Y4PdPt3 (space group Pmm2) | r²SCAN | unit cell volume (Z = 1): 177.4 Å³ | volume per atom: 22.17 Å³
Cs2Se3 (space group Cmc21, orthorhombic) | r²SCAN | unit cell volume: 778.4 Å³ | number of atoms in the cell: 20
gamma-TeO2 (space group P212121) | MACE-MPA-0 (machine-learned potential) | unit-cell volume (12 atoms): 203.7 Å³
DyY (space group R-3m, rhombohedral) | LDA | volume of the unit cell (hexagonal axes): 171.3 Å³ | number of formula units Z: 3
GaKS4Sn (space group I-4, tetragonal) | vdW-DF2 | unit cell volume: 425.2 Å³ | number of formula units Z: 2 | volume per atom: 30.37 Å³
Br4LiNa3 (space group P-43m, cubic) | vdW-DF | unit cell volume: 274.4 Å³ | number of atoms in the cell: 8 | volume per atom: 34.30 Å³
LaSbY (space group P4/nmm, tetragonal) | HISS | volume of the conventional unit cell: 187.2 Å³ | number of atoms in the cell: 6 | volume per atom: 31.20 Å³
Ba3V2O8 (barium orthovanadate) (space group R-3m, rhombohedral) | r2SCAN+SOC | unit-cell volume (hexagonal axes, Z = 3): 619.7 Å³
CaCu4Ge (space group F-43m, cubic) | r²SCAN | volume of the conventional unit cell: 351.6 Å³ | number of formula units Z: 4
FNiO2 (space group C2221, orthorhombic) | SevenNet-0 (machine-learned potential) | cell volume (Z = 4): 178.6 Å³
zinc blende mercury telluride | r²SCAN | unit cell volume (Z = 4): 284.6 Å³
Ru2GeAl (space group P4/mmm) | GGA-PBEsol | unit cell volume: 53.05 Å³ | number of atoms in the cell: 4 | volume per atom: 13.26 Å³